tetragonal HfMn₂Ni₉ [P4/mmm, no. 123] | r2SCAN meta-GGA | energy above hull 33 meV/atom | cohesive energy 4.83 eV/atom | states at Fermi level 0.54 per eV per atom | unenhanced Sommerfeld coefficient 15.2 mJ/(mol K²) | density 9.66 g/cm³ | formation energy with spin-orbit coupling -0.270 eV/atom
rhombohedral Zr₂GaC [R3m, no. 160] | r2SCAN meta-GGA | energy above hull 71 meV/atom | cohesive energy 6.26 eV/atom | states at Fermi level 0.28 per eV per atom | unenhanced Sommerfeld coefficient 2.68 mJ/(mol K²) | density 6.44 g/cm³